{"formula": "γ-Sn3N4", "case": "vacant Sn site, 16d site (0.5, 0.5, 0.5)", "xc": "DFT-HSE06", "transition level ε(4+/3+) measured from the VBM [eV]": 0.54, "transition level ε(4+/3+) measured down from the CBM [eV]": 1.09, "transition level ε(3+/2+) measured from the VBM [eV]": 0.59, "transition level ε(3+/2+) measured down from the CBM [eV]": 1.05, "transition level ε(2+/1+) measured from the VBM [eV]": 1.55, "transition level ε(2+/1+) measured down from the CBM [eV]": 0.09}
{"formula": "a-Si–N–O (36.4 at.% Si, 18.2 at.% N and 45.5 at.% O)", "case": "Ir on the Si site, average over sites", "xc": "DFT-r2SCAN", "remark": "the same calculation in HSE06 failed its lab check in oxides; a learned potential made the glass", "transition level ε(1+/0) measured from the VBM [eV]": 0.40, "transition level ε(0/1-) measured from the VBM [eV]": 2.06, "transition level ε(1-/2-) measured from the VBM [eV]": 3.81}